1. potassium magnesium bromide K<sub>2</sub>MgBr<sub>6</sub> (space group C2/m, #12): r2SCAN+rVV10 magnitude of e²qQ/h at the Mg site 11.8 MHz, highest Mg NQR frequency 3.36 MHz
2. Na<sub>3</sub>SnSiO<sub>7</sub>B (space group P2<sub>1</sub>/m, #11): DFT-r2SCAN magnitude of e²qQ/h at the B site 2.52 MHz, highest B NQR frequency 1.30 MHz
3. V2CrRh9 (space group P4/mmm): DFT-r2SCAN magnitude of e²qQ/h at the Cr site 2.71 MHz, highest Cr NQR frequency 1.36 MHz
4. Sr<sub>2</sub>MnB<sub>2</sub>O<sub>6</sub> (space group C2/m, #12): r2SCAN+U magnitude of e²qQ/h at the Mn site 24.8 MHz, highest Mn NQR frequency 6.57 MHz, V<sub>zz</sub>(B) 2.65 ×10²¹ V/m², asymmetry parameter of the electric field gradient at B 0.07, magnitude of e²qQ/h at the B site 2.61 MHz, highest B NQR frequency 1.30 MHz